Calculations on the lutetium indium selenide LuInSe₂ in R3m, No. 160 with r2SCAN+rVV10 yield a unit cell volume (hexagonal axes) of 323.9 Å³ and a number of formula units Z of 3. Calculations on Al₂B₃P₅ in R3m, No. 160 with DFT-PBEsol yield a unit cell volume (hexagonal axes) of 444.4 Å³ and a number of formula units Z of 3. Calculations on the lithium niobium oxide Li₅NbO₅ in C2/m, No. 12 with DFT-r2SCAN yield a unit cell volume of 213.0 Å³, a number of formula units Z of 2 and a volume per atom of 9.680 Å³. With SevenNet-0 (machine-learned potential), we obtain for the potassium niobium sulfide KNbS₃ in R3m, No. 160 a unit cell volume (hexagonal axes, Z = 3) of 371.7 Å³. With DFT-r2SCAN, we obtain for the scandium carbide Sc₅C in R3̄m, No. 166 a unit cell volume (hexagonal axes) of 390.1 Å³ and a number of atoms in the cell of 18. Calculations on the platinum sulfide PtS₂ in P3̄m1, No. 164 with GFN1-xTB (tight binding) yield a unit cell volume of 48.33 Å³ and a number of atoms in the cell of 3. Calculations on the magnesium titanium boride Mg₂TiB₆ in Cmmm, No. 65 with PET-OMat-S (machine-learned potential) yield a unit cell volume of 164.8 Å³ and a number of formula units Z of 2. Calculations on intermetallic Pt₂CdZn₃ in Cmmm, No. 65 with DFT-r2SCAN yield a unit cell volume of 219.7 Å³, a number of formula units Z of 2 and a volume per atom of 18.31 Å³. With DFT-HSE06, we obtain for Zn₅HgSe₃Te₃ in P3m1, No. 156 a unit cell volume of 324.6 Å³ and a number of atoms in the cell of 12. With OFR2, we obtain for intermetallic Ti₄Cr in I4/m, No. 87 a unit cell volume of 156.7 Å³, a number of formula units Z of 2 and a volume per atom of 15.67 Å³. With DFT-r2SCAN, we obtain for V₄FeB₂P in I4/mcm, No. 140 a unit cell volume (Z = 4) of 336.6 Å³. With DFT-r2SCAN, we obtain for the barium calcium plutonium oxide Ba₃CaPu₂O₉ in P3̄m1, No. 164 a unit cell volume (15 atoms) of 246.6 Å³. Calculations on Sn₅S₄Se in R3̄m, No. 166 with DFT (LDA) yield a unit cell volume (hexagonal axes) of 707.4 Å³ and a number of atoms in the cell of 30. With DFT-PBE, we obtain for SiSn in P3̄m1, No. 164 a unit cell volume of 334.0 Å³, a number of atoms in the cell of 12 and a volume per atom of 27.83 Å³. With DFT-PBE, we obtain for RuNiPd in Fmm2 a unit cell volume of 164.8 Å³ and a number of formula units Z of 4. With DFT-PBEsol, we obtain for intermetallic TiZr₃Co₄ in Pmmm, No. 47 a unit cell volume of 117.8 Å³ and a number of formula units Z of 1. With SevenNet-l3i5 (machine-learned potential), we obtain for LaInCN2O2 in P3m1 a unit cell volume of 104.2 Å³ and a number of formula units Z of 1. Calculations on the sodium nickel oxide Na₂NiO₂ in Cmc2₁, No. 36 with MACE-MPA-0 (machine-learned potential) yield a unit cell volume (Z = 4) of 255.1 Å³ and a volume per atom of 12.75 Å³. With PBE+D3(BJ), we obtain for Hf₃ZrN₄Cl₄ in Cm, No. 8 a unit cell volume of 406.2 Å³ and a number of formula units Z of 2. With SevenNet-l3i5 (machine-learned potential), we obtain for Rb₂AlInAs₂O in P1, No. 1 a unit cell volume (7 atoms) of 194.5 Å³. Calculations on CuNiSnO4 in Imma with r2SCAN+U yield a unit cell volume of 314.2 Å³, a number of formula units Z of 4 and a volume per atom of 11.22 Å³. Calculations on Te in P3₁21, No. 152 with PET-MAD-S 1.6+D3(BJ) (machine-learned potential) yield a unit cell volume of 104.7 Å³ and a number of atoms in the cell of 3. With DFT-PBEsol, we obtain for the palladium silicide Pd₂Si in Fm3̄m, No. 225 a unit cell volume of 180.9 Å³ and a number of formula units Z of 4. With N12, we obtain for ZnV4GaC2 in P-6m2 a unit cell volume of 92.64 Å³ and a number of formula units Z of 1.